Computed values

Task: estimate the r2SCAN meta-GGA result for K2YSbTe4 in P2/m.
Answer: min. optical phonon freq. at Γ (imag. as negative) 43.34 cm⁻¹, average electronic part of the relative permittivity 8.220 and directionally averaged long-wavelength refractive index 2.867

Q: What does r²SCAN+rVV10 give for MgGeBr4 in C2/m?
A: The valence-band density-of-states effective mass is 1.1 mₑ, the valence-band effective DOS at 300 K is 3e+19 per cm³ and the energy separation between the two highest valence bands is 1.38 eV.